First-principles data

At the r²SCAN level, the (10-11) surface of La3Pd4 (R-3) (ending in La over Pd and Pd and, on the other side, ending in La over Pd) shows a mean surface energy of 1.10 J/m² and a mean tensile surface stress averaged over directions of 1.0 N/m. According to r²SCAN, the (100) surface of La4Pd3Si (Pmm2) (ending in La2Pd2 over La2PdSi and, on the other side, ending in La2PdSi over La2Pd2) has a mean surface energy of 1.12 J/m² and a mean tensile surface stress averaged over directions of 1.2 N/m. At the r²SCAN level, the (110) facet of Ti6In2N (I4/mmm) (outermost layer Ti2In2, subsurface Ti4N and, on the other side, outermost layer Ti4N, subsurface Ti2In2) shows a mean surface energy of 1.81 J/m² and a mean tensile surface stress averaged over directions of 1.5 N/m. At the r²SCAN level, the (110) facet of Sc3ZrO (Cm) (outermost layer ScZr, subsurface ScZr and O and, on the other side, outermost layer 2 Sc, subsurface O) shows a mean surface energy of 1.54 J/m² and a mean tensile surface stress averaged over directions of 0.8 N/m. According to r²SCAN, the (20-1) facet of Y2MnCoSi2C (Cm) (outermost layer Si, subsurface Co and, on the other side, outermost layer Si, subsurface Mn) has a mean surface energy of 1.82 J/m² and a mean tensile surface stress averaged over directions of 0.4 N/m. According to r²SCAN, the (110) surface of Nb5GaSb2 (I4/mcm) (ending in 2 Ga over 2 Nb and, on the other side, ending in 2 Nb over Sb) has a mean surface energy of 1.88 J/m² and a mean tensile surface stress averaged over directions of 2.1 N/m. At the r2SCAN+rVV10 level, the (013) facet of (O2)PdF5 (P1) (outermost layer F (out of (O2)PdF5), subsurface O2PdF4 (out of (O2)PdF5) and (O2)PdF5) shows a mean surface energy of 0.26 J/m² and a mean tensile surface stress averaged over directions of -0.3 N/m. According to r²SCAN, the (101) surface of SrSnO3 (Imma) (ending in Sr2O2 over O and, on the other side, ending in O over Sn2O2) has a mean surface energy of 1.31 J/m², a filled surface states above valence top of 0.20 eV, an empty surface states below conduction bottom of 1.00 eV and a mean tensile surface stress averaged over directions of 2.0 N/m. At the r²SCAN level, the (001) facet of Cu2CdSiSeS3 (Cm) (outermost layer half a layer of Cu, subsurface 2 S and, on the other side, outermost layer half a layer of Cu, subsurface SeS) shows a mean surface energy of 0.36 J/m² and a mean tensile surface stress averaged over directions of 0.0 N/m. At the r²SCAN level, the (100) facet of Cu7Si (Fm-3m) (outermost layer 4 Cu, subsurface Cu3Si and, on the other side, outermost layer Cu3Si, subsurface 4 Cu) shows a mean surface energy of 1.67 J/m² and a mean tensile surface stress averaged over directions of 1.7 N/m. According to r²SCAN, the (01-12) facet of Ca2MnIr3 (R-3m) (outermost layer MnIr, subsurface Ca and, on the other side, outermost layer Ca, subsurface 2 Ir) has a mean surface energy of 1.52 J/m² and a mean tensile surface stress averaged over directions of 1.6 N/m. According to r²SCAN, the (101) facet of ordered ZrTiGe0.5Si0.5 (P4mm) (outermost layer Ti, subsurface GeSi, Ti and Zr and, on the other side, outermost layer Zr, subsurface Zr and Ti) has a mean surface energy of 2.31 J/m² and a mean tensile surface stress averaged over directions of 1.1 N/m. At the r²SCAN level, the (01-12) facet of Er2Rh3Si (R-3m) (outermost layer Er, subsurface 2 Rh and, on the other side, outermost layer RhSi, subsurface Er) shows a mean surface energy of 1.70 J/m² and a mean tensile surface stress averaged over directions of 2.5 N/m. At the r²SCAN level, the (001) facet of Ni7Si8 (P2/m) (outermost layer Si, subsurface Ni, Ni, Si, Si and 2 Ni and, on the other side, outermost layer Si, subsurface Ni) shows a mean surface energy of 1.57 J/m² and a mean tensile surface stress averaged over directions of -1.1 N/m. At the r2SCAN+U level, the (001) facet of Sr3ZnCoO6 (C2/c) (outermost layer O, subsurface Sr and, on the other side, outermost layer O, subsurface Co) shows a mean surface energy of 1.31 J/m², a filled surface states above valence top of 0.62 eV and a mean tensile surface stress averaged over directions of 0.1 N/m. According to r2SCAN+rVV10, the (20-1) surface of TeSe2 (C2) (ending in half a plane of Te over Se) has a mean surface energy of 0.28 J/m² and a mean tensile surface stress averaged over directions of 0.2 N/m.